DFT results

| Formula | Symmetry | Theory | Result |
|---|---|---|---|
| Mg₅ZnSn₆Sb₁₂ | I4̄ | r2SCAN | cell volume V 1642 Å³; number of atoms in the cell 48 |
| YAgS₂ | P4̄2₁m | SevenNet-0 (machine-learned potential) | volume of the unit cell 178.6 Å³; number of formula units Z 2; volume per atom 22.32 Å³ |
| In₂Ga₃P₅ | R3m | GFN1-xTB (tight binding) | unit-cell volume (hexagonal axes) 711.2 Å³; number of formula units Z 3; volume per atom 23.71 Å³ |
| Cu₂Sb | P4/nmm | MS2 | volume of the unit cell 94.62 Å³; number of atoms in the cell 6 |